Calculated properties

Compound, Space group, System, Theory, Remark, Result, measured
β-trisilicon tetranitride, -, C_Si–H_i complex, PBE0, -, (-/+) CTL above the VBM 3.26 eV; (3-/-) CTL above the VBM 4.93 eV, -
Zr6RhGa2, "P-62m, no. 189", -, r2SCAN, -, "plasma energy 3.76 eV; vF,rms 3.11 ×10⁵ m/s; ρ·λ 12.2 ×10⁻¹⁶ Ω m²; minimum plasma frequency 2.43 eV; maximum plasma frequency 5.53 eV; electrical resistivity times electron mean free path (ρ·λ) for transport along the best axis 6.58 ×10⁻¹⁶ Ω m²", -
C8H8N2O2S4Zn, "P-1, no. 2", -, r2SCAN+rVV10 shifted to the HSE06 gap, -, "direct optical absorption onset E_onset at 1 μm⁻¹ 3.90 eV; theoretical offset of the absorption onset above the band gap 0.05 eV; direct optical absorption onset E_onset at 10 μm⁻¹ 3.94 eV; direct absorption coefficient at 589 nm 0.00 per μm; ideal solar cell efficiency η (thickness L = 0.5 μm, direct absorption) 0.1 %", -
OsCl2F2, "Cmmm, no. 65", -, r2SCAN+rVV10, -, ∂Eg/∂p -57.8 meV/GPa; theoretical hydrostatic deformation potential of the gap (dE_g/dlnV) 1.23 eV; theoretical aV (lowest direct gap) 1.40 eV; log-log slope of magnetic moment versus volume 0.17; bulk modulus −V(∂P/∂V) 21.3 GPa, -
orthorhombic lanthanum disulphide, -, "N_S center, multiplicity 4, Wyckoff letter c, fractional position 0.1, 0.25, 0.66", r2SCAN with HSE06 band edges, -, ZPL (h⁺ capture at q = -1) 1.04 eV; relaxation energy for hole capture in charge state -1 0.48 eV; mean phonon energy of the q → q + 1 hole-capture transition with q = -1 37 meV; Huang–Rhys factor (lower bound) for hole capture in the -1 charge state 12.8; classical barrier height Eb for nonradiative h⁺ capture at q = -1 0.17 eV; peak photon energy emitted if hole capture by the -1 charge state is radiative 0.57 eV, -
La2Au3Zn6, "P-62m, no. 189", -, r2SCAN, -, maximum ρλ over the transport axes 27.5 ×10⁻¹⁶ Ω m², -
silver orthosilicate, "P42/n, no. 86", -, r2SCAN, -, ion-clamped dielectric constant (r²SCAN) 5.32, -
SrCa2Sb2, "P-3m1, no. 164", -, r2SCAN+rVV10, -, energy above the hull (EAH) 0.0 meV per atom; energy of cohesion 3.64 eV per atom; mass density 3.80 g/cm^3; formation energy E_f calculated with spin–orbit coupling (SOC) -1.244 eV per atom, -
Sr2Bi2O2Se3, "C2/m, no. 12", calculated at 300 K, r2SCAN, -, median MFP of heat-carrying phonons 8.6 nm; median velocity of the phonons responsible for heat conduction 1.6 km/s; median phonon lifetime (heat-carrying modes) 5.6 ps, -
Mg4VO5, "R-3m, no. 166", -, r2SCAN+U, -, atomic volume 9.4 A^3/atom, -
Ho2CuGe4O12, "P-1, no. 2", -, r2SCAN, -, average on-site force constant of Ho 251 N/m; average on-site force constant of Cu 207 N/m; average on-site force constant of Ge 582 N/m; average on-site force constant of O 271 N/m, -
film of Nb2C(100) on Au(111), -, -, r2SCAN+rVV10, -, work of separation (WoS) 3.27 J m-2; shortest interatomic distance across the interface 2.20 Å; contact potential difference (CPD) -1.84 eV, -
PtZnSi, "Pnma, no. 62", -, r2SCAN, -, mass density 10.1 g/cm^3, -
Mg5Pt2Ag, "Pbam, no. 55", -, r2SCAN, -, ΔEf -0.53 eV per atom, -
valentinite (antimony trioxide), -, europium-for-antimony substitution, r2SCAN with HSE06 band edges, further charges may be stable, zero-phonon line for electron capture in charge state 0 1.67 eV; Franck–Condon relaxation energy on electron trapping by the 0 charge state 0.57 eV; mean phonon energy ħω for electron capture at q = 0 52 meV; lower bound on the HR factor for electron capture at charge 0 11.0; configuration-coordinate crossing-point barrier for electron capture by the 0 charge state 0.53 eV; PL peak position for radiative electron capture by the 0 charge state 1.10 eV, -
MnAlGeO5, Pnnm, -, r2SCAN, -, site-averaged Mn spin moment (incl. induced contributions) 3.95 μ_B, -
Na5Mg6Zn4Al5S20, Cm, -, r2SCAN, -, bulk modulus 55 GPa, -
GaTeSiAs, -, "two-dimensional crystal, 2L, θ = 180°, Te atop Si", r2SCAN+D3(BJ), -, theoretical energy gap 0.96 eV, -
NbIrS4, "Pmn21, no. 31", conduction-band electrons, r2SCAN + spin-orbit coupling, "The undoped crystal's own electrons and holes change the coefficient by 10 μV/K or more up to 10¹⁸ per cm³ at 300 K, up to 10¹⁹ at 600 K and up to 10²⁰ at 900 K, and the second set's often at heavier doping and lower temperature too. Those values hang on the gap, and on giving electrons and holes the same relaxation time. r2SCAN usually makes a gap too narrow. HSE06 gives these bands a gap of 0.85 eV", largest ratio of power factor to scattering time at room temperature 13 ×10¹⁰ W/(m K² s); largest ratio of power factor to scattering time at 600 K 27 ×10¹⁰ W/(m K² s); largest ratio of power factor to scattering time at 900 K 38 ×10¹⁰ W/(m K² s), -
Si0.68Mg0.32O0.705N0.65 glass, -, -, r2SCAN+rVV10, a learned potential made the glass; this method failed its lab check; its conductivities tend to be low, κAF(100 K) 0.496 W/m·K; κAF(150 K) 0.764 W/m·K; κAF(200 K) 0.959 W/m·K; κAF(250 K) 1.10 W/m·K; κAF(400 K) 1.34 W/m·K; κAF(500 K) 1.42 W/m·K, -
Na3TcO4, P2/c, -, r2SCAN, -, depth of the opposite-spin VBM below the overall VBM 2.15 eV; energy separation between the spin-up and spin-down conduction band minima 0.81 eV, -
Sr3RhZn, "Pmmn, no. 59", -, r2SCAN, -, "plasma energy 3.10 eV; vF,rms 4.55 ×10⁵ m/s; ρ·λ 24.6 ×10⁻¹⁶ Ω m²; minimum plasma frequency 2.45 eV; maximum plasma frequency 3.69 eV; electrical resistivity times electron mean free path (ρ·λ) for transport along the best axis 19.8 ×10⁻¹⁶ Ω m²", -
Ca2ScPd3, "P4/mmm, no. 123", -, r2SCAN, -, N(EF) 0.52 per eV per atom, -
RbLuO2, "R-3m, no. 166", "Lu_Rb center, in the growth limit that most favours this defect", r2SCAN with HSE06 band edges, -, formation energy for EF in the middle of the band gap 1.66 eV, -
CdSbP, "C2, no. 5", "temperature: 600, bands: hse06, carriers: electrons, doping: 19", perturbation theory (r2SCAN), -, electronic dielectric constant supplied to AMSET 15.7, -
Ra3SrS4, Cmmm, -, WC, -, theoretical min. direct gap 2.172 eV, -
Hf(0001)/HfO2(−111) (baddeleyite structure), -, -, r2SCAN+rVV10 with HSE06 band edges, -, electron Schottky barrier 1.45 eV, "Hf on HfO2: Schottky barrier for electrons 2.15 eV (passive or anodic film on its parent metal, in electrolyte, internal photoemission)"
NbPd2Te3, "P21/m, no. 11", -, r2SCAN+rVV10, -, maximum ρλ over the transport axes 117 ×10⁻¹⁶ Ω m², -
Al4SnSiTe2, "I-4, no. 82", -, AFQMC, -, energy of cohesion 3.595 eV per atom, -
C20H16F8I4O4, "P-1, no. 2", -, r2SCAN+rVV10, -, energy above the hull (EAH) 377 meV per atom; energy of cohesion 4.56 eV per atom; mass density 2.52 g/cm^3; formation energy E_f calculated with spin–orbit coupling (SOC) -0.408 eV per atom, -
Fm-3m Co2FeAl(110) on Pm-3m PrCd(110), -, -, r2SCAN+rVV10, -, work of separation (WoS) 2.88 J m-2; shortest interatomic distance across the interface 2.72 Å; contact potential difference (CPD) 1.34 eV, -
silicon(IV) oxide, "C222, no. 21", -, r2SCAN, -, average Si Bader charge 3.37 e; average O Bader charge -1.68 e, -